Simulation summary

| Compound | Symmetry | Method | Result |
|---|---|---|---|
| Ni7Pt5 | Pmmm | r2SCAN meta-GGA | unit cell volume (Z = 1) 153.5 Å³ |
| Si5C | Imm2 | HSE12s | conventional cell volume 194.2 Å³; number of formula units Z 2 |
| CuCdCa4O6 | C2/m | r2SCAN meta-GGA | volume of the unit cell 318.9 Å³; number of atoms in the cell 24 |
| Pb3Mg2S4Se | R3m | DFT (PBE) | unit-cell volume (hexagonal axes) 717.0 Å³; number of atoms in the cell 30 |
| InNi5P | P4/mmm | r2SCAN meta-GGA | unit cell volume 84.91 Å³; number of atoms in the cell 7 |
| CrVGe2 | Cm | r2SCAN meta-GGA | unit cell volume (16 atoms) 251.4 Å³ |
| Ni3Cr3B2 | P2_1 | DFT (PBE) | conventional cell volume 158.4 Å³; number of atoms in the cell 16 |
| ZnCdH2F2 | Cmmm | DFT (PBEsol) | unit cell volume 138.1 Å³; number of formula units Z 2; volume per atom 11.50 Å³ |
| NaCsS | P4/nmm | HSE06 hybrid DFT | cell volume (Z = 2) 182.7 Å³; volume per atom 30.45 Å³ |
| Zn5IrMg6 | P2/m | r2SCAN meta-GGA | conventional cell volume (Z = 1) 199.9 Å³; volume per atom 16.66 Å³ |
| HfNbCN | R3m | DFT-LDA | cell volume (hexagonal axes, 12 atoms) 133.3 Å³ |
| Ba2YO4 | I4/mmm | r2SCAN meta-GGA | unit cell volume (Z = 2) 257.5 Å³ |
| K3SbS4 | Cmc2_1 | vdW-DF2 | cell volume V (Z = 4) 984.3 Å³ |
| Sc2Te3 | R-3m | r2SCAN+rVV10 | unit cell volume (hexagonal axes, Z = 3) 449.4 Å³; volume per atom 29.96 Å³ |
| rosiaite (PbSb2O6) | - | r2SCAN meta-GGA | unit cell volume (9 atoms) 132.5 Å³ |
| Rb4HClBr2 | P2/m | HSE06 hybrid DFT | cell volume 301.9 Å³; number of formula units Z 1; volume per atom 37.74 Å³ |